DFT results

| Compound | Space group | Theory | Remark | Total magnetic moment [μB/formula unit] |
|---|---|---|---|---|
| kesterite Ag$_2$ZnSiSe$_4$ | - | r2SCAN meta-GGA | - | 0.00 |
| monoclinic Co$_5$Ni$_4$CuAg$_2$ | No. 8 | BEEF-vdW | another spin order may be lower | 10.40 |